Simulation summary

Task: estimate the HSE06 result for As in place of Ge or Si at the interface of NiSi0.5Ge0.5(010) on Si0.5Ge0.5(001) (1.62×10¹⁴ per cm²) (remark: a nearly equal site gives another shift; an idealized interface; the same calculation in r2SCAN failed its lab check).
Answer: dopant-induced shift of the electron Schottky barrier -0.19 eV